Computed values

With r2SCAN+rVV10, we obtain for TlSmS2 (R-3m) an isochoric heat capacity (50 K) of 40.8 J/(mol K), an isochoric heat capacity (100 K) of 69.2 J/(mol K), an isochoric heat capacity (200 K) of 89.6 J/(mol K), an isochoric heat capacity (298 K) of 94.8 J/(mol K), an isochoric heat capacity (600 K) of 98.4 J/(mol K) and an isochoric heat capacity (1000 K) of 99.2 J/(mol K).

Calculations on B4 MgSe with r2SCAN, harmonic yield a vibrational entropy at 298 K by r2SCAN of 64.6 J/(mol K), a highest phonon at Γ without the LO shift by r2SCAN of 295 cm⁻¹, a most imaginary phonon (negative, or 0 if there is none) by r2SCAN of 0 cm⁻¹, a lowest optical phonon at Γ (negative if imaginary) by r2SCAN of 60 cm⁻¹, a mean phonon frequency by r2SCAN of 191 cm⁻¹ and a zero-point energy by r2SCAN of 35.4 meV per atom. In experiments on MgSe (rock salt, Fm-3m), the standard entropy is 62.76 J/(mol K) (298 K).

Calculations on Sc2V4Zn3C3 (C2/c) with r2SCAN yield an energy above hull of 0.0 meV/atom, a cohesive energy of 5.07 eV/atom, a states at Fermi level of 0.53 per eV per atom, an unenhanced Sommerfeld coefficient of 15.0 mJ/(mol K²) and a density of 5.64 g/cm³.

With PBEsol+DMFT, we obtain for Z phase (CrTaN) (-1.5% biaxial strain in the (001) plane) an electronic heat capacity coefficient γ of 2.415 mJ/(mol K²).